Calculated properties

## GaNi<sub>7</sub> [Fm-3m, cubic]
r²SCAN results
modulus of elasticity in shear: 92 GPa

## Au<sub>2</sub>Ag [Pnma, orthorhombic]
r²SCAN results
first-neighbor distance r(Ag–Au): 2.90 Å
Au–Au nearest-neighbor distance: 2.90 Å